Calculated properties

compound; space group; case; functional; result
Na3SbO3; I-43m; at 9 GPa; MACE-MPA-0 (machine-learned potential); average volume per atom 13.7 Å³ per atom
GeTa4O12; I-4; -; PET-MAD, quasi-harmonic to first order (on a structure that the potential relaxed and DFT didn't); "α_L (directional avg., 300 K, ML potential) 2.2 10⁻⁶/K; mean linear thermal expansion coefficient from 300 to 1000 K predicted by a machine-learning potential 3.2 10⁻⁶/K; mean Grüneisen constant at room temperature using a machine-learned force field 0.38; MLIP-predicted coefficient of thermal expansion α_a at room temperature 4.0 10⁻⁶/K; linear thermal expansion coefficient along the b axis at room temperature from a machine-learned potential 4.0 10⁻⁶/K; thermal expansion coefficient along the c axis at room temperature from a machine-learned potential -1.5 10⁻⁶/K"